- PbCa2 [Pnma]: hybrid DFT (HSE06) net moment per formula unit 0.00 μB